PrVGe3 [P63/mmc] by DFT-r2SCAN => average Pr Bader charge 1.57 e, average V Bader charge 0.87 e, average Ge Bader charge -0.81 e
tetragonal Ag₂KS₄Sb [I-42m, no. 121] by r2SCAN+rVV10 => first-order pressure coefficient of the electronic gap -101 meV/GPa, calculated band gap volume deformation potential 3.20 eV, calculated logarithmic volume derivative of the minimum direct bandgap 4.72 eV, hydrostatic bulk modulus 31.8 GPa
monoclinic Ba₂Mn₃O₁₈Se₆ [P2₁/c, no. 14] by r2SCAN+U => electron DOS mass mde 9.1 m_e, effective conduction band density of states (300 K) 6.8e+20 cm⁻³, energy distance to the next-lowest conduction band with the same spin orientation 0.00 eV, hole effective mass 37 m_e, hole DOS mass mdh 13 m_e, valence-band effective DOS at 300 K 1.1e+21 cm⁻³
LaMgIn2Al [I-4m2] by DFT-r2SCAN => color coordinate L* 81, CIELAB a* 1, colour coordinate b* 0.00, C* value in CIELAB color space 1
tetragonal Co₂FeNRh [P4/mmm, no. 123] by DFT-r2SCAN => optical dielectric constant (real part, 633 nm) 5.5, imaginary part of the dielectric function at 633 nm 20
La₂SiO₅(010) covered by Mo(100) by r2SCAN+rVV10 with HSE06 band edges (remark: this method failed a lab check: a barrier's change between two metals on one substrate) => n-type barrier height 2.03 eV, p-type barrier height 4.22 eV
tetragonal AgFe [P4/mmm, no. 123] by DFT-r2SCAN => bulk modulus B0 128 GPa
TaNiRhZn [F-43m] by DFT-r2SCAN => average Bader volume of Ta 13.3 Å^3, average Bader volume of Ni 12.9 Å^3, average Bader volume of Rh 17.7 Å^3, average Bader volume of Zn 11.6 Å^3